YSH (P6₃/mmc), (112̄0)-plane biaxial strain: +2%, cell clamped out of plane / PET-OMat-S (machine-learned potential) / min. optical phonon freq. at Γ (imag. as negative) 107.9 1/cm